Calculated properties

Q: What does r²SCAN give for ZnHf(SO₄)₃ (R3c)?
A: The powder SHG coefficient is 0.81 pm/V, the largest second-harmonic generation d coefficient for all-parallel polarisations is 1.15 pm/V and the Miller's ratio is 0.202 pm/V.

Q: What does r²SCAN give for CdSiAsP (Cc)?
A: The powder SHG coefficient is 81.5 pm/V, the largest second-harmonic generation d coefficient for all-parallel polarisations is 115 pm/V and the Miller's ratio is 0.097 pm/V.

Q: What does r²SCAN give for Pb3Zn3WO6(PO4)2 (P321)?
A: The powder SHG coefficient is 2.13 pm/V, the largest second-harmonic generation d coefficient for all-parallel polarisations is 3.08 pm/V and the Miller's ratio is 0.077 pm/V.

Q: What does r²SCAN give for MoN₂ (P6̄m2)?
A: The powder SHG coefficient is 26.1 pm/V, the largest second-harmonic generation d coefficient for all-parallel polarisations is 37.9 pm/V and the Miller's ratio is 0.010 pm/V.

Task: estimate the r²SCAN result for Mg₂AsN₃ (Cmc2₁).
Answer: powder SHG coefficient 1.98 pm/V, largest second-harmonic generation d coefficient for all-parallel polarisations 2.57 pm/V and Miller's ratio 0.050 pm/V

Q: What does r²SCAN give for kesterite Cu₂ZnGeS₄?
A: The powder SHG coefficient is 36.9 pm/V, the largest second-harmonic generation d coefficient for all-parallel polarisations is 50.5 pm/V and the Miller's ratio is 0.099 pm/V.